Simulation summary

- Hf<sub>4</sub>PtGe (P4/mcc, no. 124): r2SCAN V/N 19.6 A^3/atom
- BaMnZnSe<sub>3</sub> (Cmcm, no. 63): LDA total spin moment m<sub>s</sub> of the cell 30 Bohr magnetons, max. atomic spin moment m<sub>s</sub> 4.565 Bohr magnetons